DFT results

According to PET-OMat-S (machine-learned potential), Sn7Si2C (R3m) has a lowest optical phonon at the zone centre (negative if imaginary) of -146.1 cm⁻¹.

According to r²SCAN+rVV10, ZrRuI<sub>6</sub> (P31m) (at T = 300 K) has a frequency below which heat is carried in 100 nm grains (50%) of 36 cm-1 and a frequency below which heat is carried in 100 nm grains (90%) of 78 cm-1.